{"compound": "SrLaCuTeS2", "space_group": "Cmcm", "method": "r²SCAN+rVV10 shifted to the HSE06 gap", "calculated optical absorption onset relative to Eg [eV]": 0.82, "E_onset (direct absorption, α = 10/μm) [eV]": 3.31, "α at 589 nm (direct transitions only) [per μm]": 0.30, "ideal solar conversion efficiency of a 0.5 micron thick PV cell without phonon-assisted absorption [%]": 11.5}